First-principles data

r2SCAN and r2SCAN+rVV10 predicts that CaHAsO4·2H2O [Cc] (remark: signs depend on the cell's orientation) has an electronic term of the EO tensor element r33 of -0.46 pm/V, an electronic term of the EO tensor element r13 of 0.31 pm/V, an electronic term of the EO tensor element r51 of 0.32 pm/V, an electronic term of the EO tensor element r42 of -0.22 pm/V, an electronic term of the EO tensor element r62 of 0.07 pm/V and an electronic term of the EO tensor element r31 of -0.04 pm/V.
r2SCAN meta-GGA predicts that Bi2WO6 [Pca21] (remark: signs depend on the cell's orientation) has an electronic term of the EO tensor element r13 of -0.75 pm/V, an electronic term of the EO tensor element r51 of -0.78 pm/V, an electronic term of the EO tensor element r33 of -1.08 pm/V, an electronic term of the EO tensor element r42 of -0.53 pm/V and an electronic term of the EO tensor element r23 of -0.51 pm/V.
r2SCAN meta-GGA gives cristobalite-type boron phosphate [I-4, No. 82] (remark: signs depend on the cell's orientation) an electronic term of the EO tensor element r63 of -0.54 pm/V, an electronic term of the EO tensor element r41 of -0.54 pm/V, an electronic term of the EO tensor element r13 of -0.05 pm/V and an electronic term of the EO tensor element r51 of -0.05 pm/V.
r2SCAN meta-GGA gives Ba2Zn2O2TeSe [P3m1, No. 156] (remark: signs depend on the cell's orientation) an electronic term of the EO tensor element r33 of -1.16 pm/V, an electronic term of the EO tensor element r51 of 0.07 pm/V, an electronic term of the EO tensor element r13 of 0.05 pm/V and an electronic term of the EO tensor element r22 of -0.17 pm/V.
r2SCAN meta-GGA predicts that MgInAlS4 (magnesium indium aluminum sulfide) [I-4, No. 82] (remark: signs depend on the cell's orientation) has an electronic term of the EO tensor element r41 of -1.72 pm/V, an electronic term of the EO tensor element r63 of -1.77 pm/V, an electronic term of the EO tensor element r51 of -0.53 pm/V and an electronic term of the EO tensor element r13 of -0.54 pm/V.
r2SCAN meta-GGA gives Mg3TeO6 (magnesium orthotellurate) [R3, No. 146] (remark: signs depend on the cell's orientation) an electronic term of the EO tensor element r33 of 0.59 pm/V, an electronic term of the EO tensor element r13 of 0.02 pm/V, an electronic term of the EO tensor element r11 of 0.43 pm/V, an electronic term of the EO tensor element r22 of -0.38 pm/V, an electronic term of the EO tensor element r41 of 0.00 pm/V and an electronic term of the EO tensor element r51 of 0.02 pm/V.